First-principles data

According to r2SCAN, monoclinic BaBiKO₆Po (P2₁/m) has a cell volume of 322.4 Å³ and a number of atoms in the cell of 20.
At the r2SCAN+rVV10 level, tetragonal Au₂SnTe₄Zn (I-42m) shows a cell volume (16 atoms) of 497.4 Å³.
At the r2SCAN level, Ti3CoIr2GaAl2 (Amm2) shows a cell volume (18 atoms) of 262.3 Å³.
At the SevenNet-l3i5+D3(BJ) (machine-learned potential) level, monoclinic CdHg₂S₆Zn₃ (Cm) shows a cell volume of 539.5 Å³, a number of atoms in the cell of 24 and a volume per atom of 22.48 Å³.
At the PBEsol level, orthorhombic As₃Fr₂ (Fmmm) shows a cell volume (40 atoms) of 1615 Å³ and a volume per atom of 40.37 Å³.
At the r2SCAN level, rhombohedral Ni₄P₃S₅ (R3) shows a cell volume (hexagonal axes) of 520.2 Å³, a number of atoms in the cell of 36 and a volume per atom of 14.45 Å³.
At the MACE-MPA-0 (machine-learned potential) level, hexagonal Pd₂Sn (P-62m) shows a cell volume (9 atoms) of 156.2 Å³.
At the PBEsol level, SrRh2Ge2 (I4/mmm) shows a cell volume (10 atoms) of 186.0 Å³.
According to r2SCAN, tetragonal Lu₂O₂Te (I4/mmm) has a cell volume (Z = 2) of 180.8 Å³.
At the PBEsol level, tetragonal MoNi₄Pd₂Zn (P-4m2) shows a cell volume of 98.26 Å³ and a number of formula units Z of 1.
According to r2SCAN+D3(BJ), monoclinic C₆H₁₈SSi₂ (C2/c) has a cell volume of 1057 Å³ and a number of atoms in the cell of 108.
At the HSE06 level, tetragonal In₂P₄SnZn (I-42m) shows a cell volume (16 atoms) of 387.5 Å³.